Simulation summary

[PBEsol+DMFT] tetragonal V8Pd in I4/mmm, pressure: 4.5 GPa: largest lasting magnetic moment of any d shell in the paramagnetic regime = 0.215 Bohr magnetons, maximum instantaneous local moment of a d shell = 1.912 Bohr magnetons, QP mass enhancement = 1.284
[PBEsol+DMFT] tetragonal LuVNO in P4/mmm, +3% isotropic strain within the (001) plane: largest lasting magnetic moment of any d shell in the paramagnetic regime = 2.832 Bohr magnetons, maximum instantaneous local moment of a d shell = 2.933 Bohr magnetons
[PBEsol+DMFT] MnFeCo6 in Cmmm: largest lasting magnetic moment of any d shell in the paramagnetic regime = 1.243 Bohr magnetons, maximum instantaneous local moment of a d shell = 2.407 Bohr magnetons, QP mass enhancement = 2.037
[PBEsol+DMFT] cubic Sr2RuAlO6 in Fm-3m, (001)-plane biaxial strain: +2%, cell clamped out of plane (remark: not the ground state): largest lasting magnetic moment of any d shell in the paramagnetic regime = 2.321 Bohr magnetons, maximum instantaneous local moment of a d shell = 2.643 Bohr magnetons
[PBEsol+DMFT] tetragonal LaCo2Ge2 in I4/mmm: largest lasting magnetic moment of any d shell in the paramagnetic regime = 0.281 Bohr magnetons, maximum instantaneous local moment of a d shell = 1.440 Bohr magnetons, QP mass enhancement = 1.407
[PBEsol+DMFT] trigonal NbSn4S8Se2 in P-3m1, Br-on-Se substitution, 1 out of 6: largest lasting magnetic moment of any d shell in the paramagnetic regime = 0.357 Bohr magnetons, maximum instantaneous local moment of a d shell = 1.698 Bohr magnetons
[PBEsol+DMFT] monoclinic chromium monosilicide in P21/c, -3% uniaxial strain parallel to [100]: largest lasting magnetic moment of any d shell in the paramagnetic regime = 0.299 Bohr magnetons, maximum instantaneous local moment of a d shell = 1.960 Bohr magnetons, QP mass enhancement = 1.353
[PBEsol+DMFT] hexagonal molybdenum digermanide (0001) surface in P6222, thickness t = 6.7 Å: largest lasting magnetic moment of any d shell in the paramagnetic regime = 0.235 Bohr magnetons, maximum instantaneous local moment of a d shell = 1.799 Bohr magnetons, QP mass enhancement = 1.125
[PBEsol+DMFT] cubic CoV in Pm-3m, +0.5% uniaxial strain parallel to [110]: largest lasting magnetic moment of any d shell in the paramagnetic regime = 0.739 Bohr magnetons, maximum instantaneous local moment of a d shell = 1.956 Bohr magnetons, QP mass enhancement = 2.037
[PBEsol+DMFT] tetragonal BaNiSn3 in I4mm, -1% isotropic strain within the (001) plane: largest lasting magnetic moment of any d shell in the paramagnetic regime = 0.042 Bohr magnetons, maximum instantaneous local moment of a d shell = 0.939 Bohr magnetons, QP mass enhancement = 1.093
[PBEsol+DMFT] Co2Ni4In2BC in I4/mmm: largest lasting magnetic moment of any d shell in the paramagnetic regime = 0.396 Bohr magnetons, maximum instantaneous local moment of a d shell = 1.454 Bohr magnetons, QP mass enhancement = 1.533
[PBEsol+DMFT] orthorhombic chromium disilicide in Fddd, +1% isotropic strain within the (001) plane: largest lasting magnetic moment of any d shell in the paramagnetic regime = 0.010 Bohr magnetons, maximum instantaneous local moment of a d shell = 1.823 Bohr magnetons
[PBEsol+DMFT] monoclinic TiMn2S6 in C2/m, 2D form, 1-layer-thick film: largest lasting magnetic moment of any d shell in the paramagnetic regime = 3.134 Bohr magnetons, maximum instantaneous local moment of a d shell = 3.372 Bohr magnetons
[PBEsol+DMFT] orthorhombic Ni2AlB2 in Cmmm: largest lasting magnetic moment of any d shell in the paramagnetic regime = 0.034 Bohr magnetons, maximum instantaneous local moment of a d shell = 1.013 Bohr magnetons, QP mass enhancement = 1.110
[PBEsol+DMFT] V2TaNbO8 in Immm: largest lasting magnetic moment of any d shell in the paramagnetic regime = 1.941 Bohr magnetons, maximum instantaneous local moment of a d shell = 2.154 Bohr magnetons
[PBEsol+DMFT] trigonal ordered TaW4.5Mo0.5 in P-3m1: largest lasting magnetic moment of any d shell in the paramagnetic regime = 0.050 Bohr magnetons, maximum instantaneous local moment of a d shell = 1.710 Bohr magnetons, QP mass enhancement = 1.006
[PBEsol+DMFT] HfRu2In in Immm: largest lasting magnetic moment of any d shell in the paramagnetic regime = 0.141 Bohr magnetons, maximum instantaneous local moment of a d shell = 1.457 Bohr magnetons, QP mass enhancement = 1.153
[PBEsol+DMFT] rhombohedral ZrMnZn3Cu in R3m: largest lasting magnetic moment of any d shell in the paramagnetic regime = 2.487 Bohr magnetons, maximum instantaneous local moment of a d shell = 2.963 Bohr magnetons
[PBEsol+DMFT] delta′-niobium(III) nitride, +3.38% shear deformation between [0001] and [1-100]: largest lasting magnetic moment of any d shell in the paramagnetic regime = 0.044 Bohr magnetons, maximum instantaneous local moment of a d shell = 1.566 Bohr magnetons, QP mass enhancement = 1.074
[PBEsol+DMFT] CrB-type nickel monoboride, +6.75% shear deformation between [100] and [010]: largest lasting magnetic moment of any d shell in the paramagnetic regime = 0.025 Bohr magnetons, maximum instantaneous local moment of a d shell = 1.054 Bohr magnetons, QP mass enhancement = 1.163
[PBEsol+DMFT] trigonal MnNi3Al2 in P-3m1: largest lasting magnetic moment of any d shell in the paramagnetic regime = 3.463 Bohr magnetons, maximum instantaneous local moment of a d shell = 3.632 Bohr magnetons
[PBEsol+DMFT] trigonal ordered WVS0.5Te3.5 in P3m1, +2% isotropic strain within the (0001) plane: largest lasting magnetic moment of any d shell in the paramagnetic regime = 0.823 Bohr magnetons, maximum instantaneous local moment of a d shell = 2.030 Bohr magnetons, QP mass enhancement = 1.832
[PBEsol+DMFT] orthorhombic lanthanum iron oxide in Imma: largest lasting magnetic moment of any d shell in the paramagnetic regime = 4.640 Bohr magnetons, maximum instantaneous local moment of a d shell = 4.672 Bohr magnetons
[PBEsol+DMFT] RuIrCuAl in P4mm, (110) surface, 6.1 Å film: largest lasting magnetic moment of any d shell in the paramagnetic regime = 0.194 Bohr magnetons, maximum instantaneous local moment of a d shell = 1.543 Bohr magnetons, QP mass enhancement = 1.103
[PBEsol+DMFT] tetragonal TiFePt14 in P4/mmm (remark: doubtful: differences from other cells or methods may come from unequal k-meshes, smearings or other settings): largest lasting magnetic moment of any d shell in the paramagnetic regime = 2.629 Bohr magnetons, maximum instantaneous local moment of a d shell = 2.791 Bohr magnetons
[PBEsol+DMFT] stibnite diantimony trisulfide, Cu-on-Sb substitution (5-fold site), 1 out of 16: largest lasting magnetic moment of any d shell in the paramagnetic regime = 0.008 Bohr magnetons, maximum instantaneous local moment of a d shell = 0.169 Bohr magnetons
[PBEsol+DMFT] ZrPt2Ni in P4/mmm: largest lasting magnetic moment of any d shell in the paramagnetic regime = 0.038 Bohr magnetons, maximum instantaneous local moment of a d shell = 1.009 Bohr magnetons, QP mass enhancement = 1.169
[PBEsol+DMFT] monoclinic FeGaO4 in P21/c, in the unit cell of RuGaO4: largest lasting magnetic moment of any d shell in the paramagnetic regime = 2.982 Bohr magnetons, maximum instantaneous local moment of a d shell = 3.233 Bohr magnetons
[PBEsol+DMFT] CrFe2Co in I-4m2, on the lattice of CrFe2Rh: largest lasting magnetic moment of any d shell in the paramagnetic regime = 1.402 Bohr magnetons, maximum instantaneous local moment of a d shell = 2.336 Bohr magnetons, QP mass enhancement = 2.681
[PBEsol+DMFT] monoclinic AgGeSiP3 in Cm, Fe-on-Ge substitution, doped with 25% iron: largest lasting magnetic moment of any d shell in the paramagnetic regime = 0.583 Bohr magnetons, maximum instantaneous local moment of a d shell = 1.718 Bohr magnetons
[PBEsol+DMFT] cubic MgRuIrSn in F-43m: largest lasting magnetic moment of any d shell in the paramagnetic regime = 0.056 Bohr magnetons, maximum instantaneous local moment of a d shell = 1.361 Bohr magnetons, QP mass enhancement = 1.112
[PBEsol+DMFT] cubic RhNiZn2 in Fm-3m: largest lasting magnetic moment of any d shell in the paramagnetic regime = 0.069 Bohr magnetons, maximum instantaneous local moment of a d shell = 1.013 Bohr magnetons, QP mass enhancement = 1.340